Calculated properties

| Compound | Space group | Case | Theory | Remark | Result |
|---|---|---|---|---|---|
| CaAl12 | I4/mmm | - | r2SCAN | - | mean Bader basin volume (Ca) 14.3 Å³; mean Bader basin volume (Al) 17.9 Å³ |
| Ca5P3(110) slab | Pnma, No. 62 | - | r2SCAN+rVV10 | - | surface energy 0.90 J/m² |
| ordered Mg0.4Cd0.4Hg0.2Te | Imm2, No. 44 | - | PBEsol+D3 | - | calculated band gap 1.26 eV |
| GeSi5 | C222, No. 21 | (001)-plane biaxial strain: -1.5% | GFN1-xTB (tight binding) | - | energy relative to the unstrained cell 4.169 meV/atom; mean in-plane stress, positive in tension -2.022 GPa |
| ordered Cs0.5Na0.5BeF3 | C2/c, No. 15 | - | r2SCAN shifted to the HSE06 gap | - | refractive index at long wavelengths 1.40; electronic permittivity 1.96; refractive index at 589 nm 1.40; birefringence at long wavelengths 0.004; birefringence at 589 nm 0.004; Abbe number 110 |
| U2Pt2Sn | P4_2/mnm, No. 136 | - | r2SCAN | - | net magnetic moment 0.02 μB per atom |
| AgTaxNb1−xO3 (x = 0.25)/PbHfO3 heterojunction, coherently strained to (001)-oriented NdScO3 | - | - | a dielectric-dependent hybrid + SOC | - | hole barrier from the first layer into the second -0.0309 eV; calculated first layer's gap 2.35 eV; calculated second layer's gap 3.10 eV |
| Fr5O6At | C2/m | - | r2SCAN+rVV10 | - | hole mass (at 9° from [101]) 3.5 m_e; hole mass (at 12° from [10−1]) 7.0 m_e; hole mass (along b) 19 m_e |
| KAu(N3)4 | C2/c, No. 15 | - | r2SCAN | - | electrons per atom (filled shells, K 3p) 6.0; band centre from the valence band top (filled shells, K 3p) -11.89 eV; electrons per atom (filled shells, Au 5d) 9.1; band centre from the valence band top (filled shells, Au 5d) -4.00 eV; electrons per atom (filled shells, N 2p) 3.2; band centre from the valence band top (filled shells, N 2p) -4.66 eV |
| Ce2MnN3 | Immm | - | r2SCAN | - | reflectance (450 nm) 38 %; reflectance (550 nm) 40 %; reflectance (633 nm) 39 %; reflectance (650 nm) 38 % |
| BaMn2O4 | P2_1/m, No. 11 | - | r2SCAN+U | - | rms displacement at 298 K (Ba, a) 0.099 Å; rms displacement at 298 K (Ba, b) 0.090 Å; rms displacement at 298 K (Ba, c) 0.077 Å; rms displacement at 298 K (Mn, a) 0.061 Å; rms displacement at 298 K (Mn, b) 0.092 Å; rms displacement at 298 K (Mn, c) 0.069 Å |
| Ho6Ni2Sn | Immm | (101) surface, ending in Sn over HoNi and, on the other side, ending in HoNi over 2 Ho | r2SCAN | - | mean surface energy 1.18 J/m²; mean tensile surface stress averaged over directions 0.5 N/m |
| LiSrC3O3N3 | C2/c, No. 15 | - | r2SCAN + SOC | - | valence spin splitting 0.00 meV; valence spin splitting coefficient α 0.00 eV Å; conduction spin splitting 0.00 meV; conduction spin splitting coefficient α 0.00 eV Å |
| Au8Zn | Immm | - | r2SCAN | - | colour CIELAB (L*) 87; colour CIELAB (a*) 7; colour CIELAB (b*) 31; colour CIELAB (C*) 32 |
| SnS2 | R-3m, No. 166 | S vacancy, Wyckoff position 6c at (0, 0, 0.14) | r2SCAN+rVV10 with HSE06 band edges | further charges may be stable | emission width at 300 K (hole capture at charge +1) 0.42 eV |
| PaSbS4 | C2/m, No. 12 | - | r2SCAN + SOC | - | valence spin splitting 0.00 meV; valence spin splitting coefficient α 0.00 eV Å; conduction spin splitting 0.00 meV; conduction spin splitting coefficient α 0.00 eV Å |
| CaCu4SbAs | Cmmm, No. 65 | under 3 GPa | r2SCAN | - | reflectance at 589 nm 51.82 %; refractive index at 589 nm 3.646; extinction coefficient at 589 nm 2.947; refractive index at 193 nm 1.581; extinction coefficient at 193 nm 1.954 |
| Zn(BF4)2 | C2/c, No. 15 | - | r2SCAN+rVV10 | - | quadrupole coupling size (B) 0.824 MHz; highest NQR line (B) 0.414 MHz |
| ordered ScAs0.75P0.25 | Cmmm, No. 65 | - | r2SCAN | - | absorption of a small sphere in water (400 to 700 nm) 12 μm²/μm³; absorption of a small sphere in water (700 to 1350 nm) 3.8 μm²/μm³ |
| Ti3ZnO | Cmcm | - | r2SCAN | - | electron phonon coupling lambda 0.41; three lowest branches share of lambda 21 %; superconducting temperature 0.56 K; superconducting temperature anisotropic 0.59 K; superconducting temperature by McMillan's formula 0.65 K; superconducting temperature by Allen and Dynes formula 0.66 K |
| CaFe2SiP | I4mm, No. 107 | neutral Ca vacancy, supercell size: 25 atoms | HSE06 | - | spin polarisation near the Fermi level 14.47 %; largest spin moment on one atom 2.806 μB |
| SiTeS | P21/c | holes | HSE06 + SOC | - | Seebeck coefficient at 300 K (doping 1e+18 per cm³) 682 μV/K; Seebeck coefficient at 300 K (doping 1e+19 per cm³) 484 μV/K; Seebeck coefficient at 300 K (doping 1e+20 per cm³) 288 μV/K; Seebeck coefficient at 300 K (doping 1e+21 per cm³) 115 μV/K |
| Tm(SeO3)Cl | Pnma, No. 62 | at a temperature of 300 K | r2SCAN | - | lattice thermal conductivity within one 100 nm grain (a) 0.99 W/(m K); lattice thermal conductivity within one 100 nm grain (b) 3.1 W/(m K); lattice thermal conductivity within one 100 nm grain (c) 1.7 W/(m K) |
| NbIr8 | I4/mmm, No. 139 | - | r2SCAN | - | resistivity times mean free path along worst axis 9.82 ×10⁻¹⁶ Ω m² |